Calculations on AgCu$_2$VSe$_4$ (P$\bar{4}$2m) with r²SCAN+SOC (remark: doubtful) yield a mean electron effective mass of 2.02 m_e.